Calculated properties

Task: estimate the r2SCAN result for Tl2BiInS4 (space group R-3m, No. 166).
Answer: unit cell volume (hexagonal axes, Z = 3) 618.2 Å³

Task: estimate the PBEsol result for Co6AgIrAl8 (space group Pm-3m, No. 221).
Answer: cell volume V 194.7 Å³ and number of atoms in the cell 16

Task: estimate the PET-OMat-S (machine-learned potential) result for Zn5S4Te (space group I-4m2, No. 119).
Answer: unit-cell volume 438.3 Å³ and number of formula units Z 2

Task: estimate the LAK result for K4BeP2 (space group R-3m, No. 166).
Answer: unit cell volume (hexagonal axes, Z = 3) 667.4 Å³ and volume per atom 31.78 Å³